compound & space group & theory & remark & result \\
\hline
Na3As-type rubidium antimonide & - & HSE06 + spin-orbit coupling & - & a-axis electrical conductivity per relaxation time σ/τ of the undoped material at 600 K 0.044 ×10¹⁸ per Ω m s; a-axis electrical conductivity per relaxation time σ/τ of the undoped material at 900 K 0.46 ×10¹⁸ per Ω m s; relaxation-time-normalized electrical conductivity of the undoped crystal parallel to the c axis at 600 K 0.058 ×10¹⁸ per Ω m s; relaxation-time-normalized electrical conductivity of the undoped crystal parallel to the c axis at 900 K 0.60 ×10¹⁸ per Ω m s \\
Hg$_{4}$SeS$_{3}$ & Pmn2$_{1}$, No. 31 & r²SCAN + spin-orbit coupling & The undoped crystal's own electrons and holes change the coefficient by 10 μV/K or more up to 10¹⁹ per cm³ at 300 K, up to 10²⁰ at 600 K and up to 10²⁰ at 900 K, and the second set's often at heavier doping and lower temperature too. Those values, of which some even have their sign reversed, hang on the overlap, and on giving electrons and holes the same relaxation time. r2SCAN can close a real gap & a-axis electrical conductivity per relaxation time σ/τ of the undoped material at 300 K 0.94 ×10¹⁸ per Ω m s; a-axis electrical conductivity per relaxation time σ/τ of the undoped material at 600 K 2.1 ×10¹⁸ per Ω m s; a-axis electrical conductivity per relaxation time σ/τ of the undoped material at 900 K 3.5 ×10¹⁸ per Ω m s; b-axis electrical conductivity per relaxation time σ/τ of the undoped material at 300 K 0.89 ×10¹⁸ per Ω m s; b-axis electrical conductivity per relaxation time σ/τ of the undoped material at 600 K 2.0 ×10¹⁸ per Ω m s; b-axis electrical conductivity per relaxation time σ/τ of the undoped material at 900 K 3.5 ×10¹⁸ per Ω m s \\